DFT results

Ta-Mo-W compound TaMoW3 [I4mm]; PBEsol; unit-cell volume: 159.6 Å³; number of formula units Z: 2
ScIn2GaO6 [R3]; PW91; cell volume V (hexagonal axes): 361.3 Å³; number of formula units Z: 3; volume per atom: 12.04 Å³
Ag4Mn3NiO8 [C2/m]; PBE+U; unit cell volume (Z = 2): 379.5 Å³
thorianite (ThO2); vdW-DF-cx; volume of the conventional unit cell: 173.3 Å³; number of atoms in the cell: 12; volume per atom: 14.44 Å³
potassium hafnium vanadium oxide (KHf2V3O12) [R-3c]; r2SCAN+rVV10; unit cell volume (hexagonal axes): 1793 Å³; number of formula units Z: 6; volume per atom: 16.60 Å³
Mg-Au-In compound MgAu2In [P2/m]; r²SCAN; conventional cell volume: 75.36 Å³; number of formula units Z: 1
barium tin sulfide (BaSn2S3) [I4/mmm]; r²SCAN; cell volume V: 334.4 Å³; number of atoms in the cell: 12
chromium fluoride (CrF3) [R-3c]; PBE; cell volume (hexagonal axes, Z = 6): 301.4 Å³